Formula, Symmetry, Theory, Cv(50 K) [J/(mol K)], Cv(100 K) [J/(mol K)], Cv(200 K) [J/(mol K)], Cv(298 K) [J/(mol K)], Cv(600 K) [J/(mol K)], Cv(1000 K) [J/(mol K)]
ZnCr5S8, I-4m2, r2SCAN, 46, 147, 266, 308, 337, 346
NbIrSi, Pnma, r2SCAN, 14.1, 36.6, 58.2, 66.0, 72.3, 74.1